Calculated properties

* Cu4Ag2Au5 [C2/m]: r2SCAN average Bader volume of Cu 11.6 Å³, average Bader volume of Ag 15.5 Å³, average Bader volume of Au 18.3 Å³
* Y3Mg2Sb3O14 [R-3m]: r2SCAN average Bader volume of Y 12.5 Å³, average Bader volume of Mg 5.1 Å³, average Bader volume of Sb 8.8 Å³, average Bader volume of O 13.8 Å³
* C22H14Cl2F4N6O2Zn [C2]: r2SCAN+rVV10 average Bader volume of Zn 12.0 Å³, average Bader volume of C 9.0 Å³, average Bader volume of O 18.5 Å³, average Bader volume of N 14.5 Å³, average Bader volume of H 5.6 Å³, average Bader volume of Cl 32.7 Å³
* Li2AgNpO6 [C2/m]: r2SCAN average Bader volume of Li 3.1 Å³, average Bader volume of Ag 16.5 Å³, average Bader volume of Np 13.4 Å³, average Bader volume of O 14.7 Å³
* MgZr2Rh4Zn [R-3m]: r2SCAN average Bader volume of Mg 5.2 Å³, average Bader volume of Zr 12.5 Å³, average Bader volume of Rh 20.8 Å³, average Bader volume of Zn 12.4 Å³
* RaHAt [P4/nmm]: r2SCAN+rVV10 average Bader volume of Ra 31.8 Å³, average Bader volume of H 13.3 Å³, average Bader volume of At 51.8 Å³
* Fr3Mn2Cl8 [C2/m]: r2SCAN+U+rVV10 average Bader volume of Fr 42.2 Å³, average Bader volume of Mn 13.0 Å³, average Bader volume of Cl 35.1 Å³
* Pd6Cu5Au [Cmmm]: r2SCAN average Bader volume of Pd 15.6 Å³, average Bader volume of Cu 11.1 Å³, average Bader volume of Au 16.9 Å³
* AgP3Se6 [C2]: r2SCAN+rVV10 average Bader volume of Ag 19.7 Å³, average Bader volume of P 15.4 Å³, average Bader volume of Se 28.8 Å³
* AcMn2I8 [C2/m]: r2SCAN+U+rVV10 average Bader volume of Mn 16.3 Å³, average Bader volume of Ac 27.2 Å³, average Bader volume of I 54.1 Å³
* ScNiRhGe3 [I4/mmm]: r2SCAN average Bader volume of Sc 11.7 Å³, average Bader volume of Ni 14.6 Å³, average Bader volume of Rh 18.3 Å³, average Bader volume of Ge 17.5 Å³
* BaMg3Pt2 [C2/m]: r2SCAN average Bader volume of Ba 28.6 Å³, average Bader volume of Mg 7.7 Å³, average Bader volume of Pt 44.0 Å³
* Sc2Mg2AuCd3 [P-4m2]: r2SCAN average Bader volume of Sc 12.4 Å³, average Bader volume of Mg 6.5 Å³, average Bader volume of Au 33.5 Å³, average Bader volume of Cd 29.8 Å³
* LiUI4Cl2 [C2]: r2SCAN+rVV10 average Bader volume of Li 4.0 Å³, average Bader volume of U 19.4 Å³, average Bader volume of I 49.8 Å³, average Bader volume of Cl 34.0 Å³
* Cs3MgH5 [I4/mcm]: r2SCAN average Bader volume of Cs 40.0 Å³, average Bader volume of Mg 7.2 Å³, average Bader volume of H 18.8 Å³
* CaRhGaGe2 [I-4m2]: r2SCAN average Bader volume of Ca 13.7 Å³, average Bader volume of Rh 20.9 Å³, average Bader volume of Ga 15.3 Å³, average Bader volume of Ge 20.7 Å³